We ran r²SCAN + SOC on CaAg4F6 in P1 (remark: The undoped crystal's own electrons and holes change the coefficient by 10 μV/K or more up to 10¹⁸ per cm³ at 600 K and up to 10¹⁹ at 900 K, and the second set's often at heavier doping and lower temperature too. Those values, of which some even have their sign reversed, hang on the gap, and on giving electrons and holes the same relaxation time. r2SCAN usually makes a gap too narrow. HSE06 gives these bands a gap of 2.35 eV; The holes are so heavy that they may hop rather than move in bands, which the calculation assumes) and found that its σ/τ at zero doping and T = 600 K is 0.00070 ×10¹⁸ per Ω m s and its σ/τ at zero doping and T = 900 K is 0.034 ×10¹⁸ per Ω m s. When SrLaAuTe2Se in Cmcm is calculated with r²SCAN + SOC (remark: The undoped crystal's own electrons and holes change the coefficient by 10 μV/K or more up to 10¹⁸ per cm³ at 900 K, and the second set's often at heavier doping and lower temperature too. Those values hang on the gap, and on giving electrons and holes the same relaxation time. r2SCAN usually makes a gap too narrow), the σ/τ at zero doping and T = 600 K is 0.00013 ×10¹⁸ per Ω m s and the σ/τ at zero doping and T = 900 K is 0.0081 ×10¹⁸ per Ω m s.